Computed values

film of orthorhombic VB (010) on trigonal CaMg₂Sb₂ (101̄1) by r2SCAN+rVV10 (remark: this method failed a lab check: work of separation) → interfacial work of separation 2.05 J/m^2
film of rhombohedral Bi (011̄2) on C49 ZrSi₂ (010) by r2SCAN+rVV10 → interfacial work of separation 1.77 J/m^2, shortest distance across the interface 2.81 Å, work function difference (Bi minus ZrSi₂) -0.15 eV
Ru (0001)–NbB (111) interface by r2SCAN+rVV10 → interfacial work of separation 5.23 J/m^2, work of adhesion (lesser of the work of separation and twice the metal surface energy) 5.23 J/m^2, θc 52 deg, interfacial distance 1.72 Å
film of hexagonal Ho (101̄0) on hexagonal WC (101̄0) by r2SCAN+rVV10 → interfacial work of separation 4.08 J/m^2, shortest distance across the interface 2.40 Å, work function difference (Ho minus WC) -1.95 eV
film of c-BN (100) on tetragonal BaTiO₃ (100) by r2SCAN+rVV10 → interfacial work of separation 2.94 J/m^2, shortest distance across the interface 1.37 Å, interface dipole potential 0.223 eV
film of rhombohedral RbLuS₂ (0001) on cubic BaSnO₃ (100), fit 2 by r2SCAN+rVV10 → interfacial work of separation 0.607 J/m^2, shortest distance across the interface 2.90 Å, interface dipole potential -2.69 eV
film of tetragonal HgI₂ (001) on tetragonal HfO₂ (001) by r2SCAN+rVV10 → interfacial work of separation 0.198 J/m^2, shortest distance across the interface 3.25 Å, interface dipole potential -0.204 eV
film of cubic FeRh (100) on tetragonal CaO₂ (001) by r2SCAN+rVV10 (remark: this method failed a lab check: work of separation) → interfacial work of separation 5.55 J/m^2
film of bcc W (110) on cubic BAs (111)A, fit 4 by r2SCAN+rVV10 (remark: this method failed a lab check: work of separation) → interfacial work of separation 3.55 J/m^2
film of TiSi₂ (010) (Cmcm) on wolframite InNbO₄ (010) by r2SCAN+rVV10 (remark: this method failed a lab check: work of separation) → interfacial work of separation 2.63 J/m^2
film of cubic CeO₂ (111) on hexagonal GaN (0001)A by r2SCAN+rVV10 → interfacial work of separation 1.93 J/m^2, shortest distance across the interface 1.89 Å, interface dipole potential -0.83 eV
film of tetragonal Ta₂Si (112) on cubic Ti₂C (111) by r2SCAN+rVV10 → interfacial work of separation 4.78 J/m^2, shortest distance across the interface 2.07 Å, work function difference (Ta₂Si minus Ti₂C) -0.92 eV
P4/nmm SnO(001) on I4/mmm Ba2ZrO4(001) by r2SCAN+rVV10 → interfacial work of separation 0.281 J/m^2, shortest distance across the interface 3.62 Å, interface dipole potential 0.410 eV
Cd(0001) on Ti5Si3(10−10) (Mn5Si3 structure) by r2SCAN+rVV10 → interfacial work of separation 1.50 J/m^2, work of adhesion (lesser of the work of separation and twice the metal surface energy) 0.92 J/m^2, θc 0 deg, interfacial distance 2.25 Å
film of bcc W (110) on rhombohedral NaErS₂ (101̄4) by r2SCAN+rVV10 (remark: this method failed a lab check: work of separation) → interfacial work of separation 1.47 J/m^2
film of cubic RuAl (100) on rhombohedral BaTiO₃ (112̄0) by r2SCAN+rVV10 (remark: this method failed a lab check: work of separation) → interfacial work of separation 1.75 J/m^2
film of orthorhombic Sr₂Si (001) on tetragonal PtS (112) by r2SCAN+rVV10 → interfacial work of separation 2.27 J/m^2, shortest distance across the interface 2.41 Å, interface dipole potential -2.84 eV
Cc Cu2SnS3(010) on Fd-3m Si(110) by r2SCAN+rVV10 → interfacial work of separation 2.33 J/m^2, shortest distance across the interface 2.23 Å, interface dipole potential 0.201 eV
Fm-3m CoSi2(111) on I-42d AgGaS2(110) by r2SCAN+rVV10 (remark: this method failed a lab check: work of separation) → interfacial work of separation 1.22 J/m^2
film of fcc Th (110) on tetragonal LaCuOSe (100) by r2SCAN+rVV10 (remark: this method failed a lab check: work of separation) → interfacial work of separation 1.80 J/m^2
Hf (0001)–KCl (001) interface by r2SCAN+rVV10 (remark: this method failed a lab check: a work of adhesion's change between two substrates) → interfacial work of separation 0.47 J/m^2, work of adhesion (lesser of the work of separation and twice the metal surface energy) 0.47 J/m^2, θc 142 deg
film of cubic ScAs (100) on columbite CaNb₂O₆ (100) by r2SCAN+rVV10 (remark: this method failed a lab check: work of separation) → interfacial work of separation 0.48 J/m^2
film of δ-NbN (100) on tetragonal BaS₃ (001) by r2SCAN+rVV10 (remark: this method failed a lab check: work of separation) → interfacial work of separation 1.50 J/m^2
film of cubic Fe (111) on vacancy-ordered double perovskite Cs₂ZrCl₆ (111) by r2SCAN+rVV10 (remark: this method failed a lab check: work of separation) → interfacial work of separation 0.583 J/m^2
film of hexagonal Ta₄AlC₃ (0001) on rhombohedral AlF₃ (0001) by r2SCAN+rVV10 (remark: this method failed a lab check: work of separation) → interfacial work of separation 1.76 J/m^2
Fm-3m Ni(111) on Pm-3m FeNi3(111) by r2SCAN+rVV10 → interfacial work of separation 5.02 J/m^2, shortest distance across the interface 2.45 Å, work function difference (Ni minus FeNi₃) -0.236 eV
film of cubic YSe (100) on orthorhombic IrGe (001) by r2SCAN+rVV10 → interfacial work of separation 2.07 J/m^2, shortest distance across the interface 2.78 Å, work function difference (YSe minus IrGe) -2.02 eV
film of hexagonal InN (112̄0) on orthorhombic FeSe₂ (101) by r2SCAN+rVV10 → interfacial work of separation 1.21 J/m^2, shortest distance across the interface 2.33 Å, interface dipole potential -0.291 eV
film of monoclinic Sc₂Si₂O₇ (010) on rhombohedral Sb₂TeSe₂ (0001) by r2SCAN+rVV10 → interfacial work of separation 0.39 J/m^2, shortest distance across the interface 3.03 Å
film of fluorite CaF₂ (111) on orthorhombic BaPdS₂ (010) by r2SCAN+rVV10 → interfacial work of separation 0.409 J/m^2, shortest distance across the interface 2.54 Å, interface dipole potential 0.312 eV
film of cubic TiN (100) on orthorhombic Cu₃Sn (001) by r2SCAN+rVV10 → interfacial work of separation 1.14 J/m^2, shortest distance across the interface 2.14 Å, work function difference (TiN minus Cu₃Sn) -1.83 eV
film of orthorhombic Cd₂GeAs₄ (100) on trigonal SnSe₂ (0001) by r2SCAN+rVV10 → interfacial work of separation 0.50 J/m^2, shortest distance across the interface 2.93 Å, interface dipole potential -0.75 eV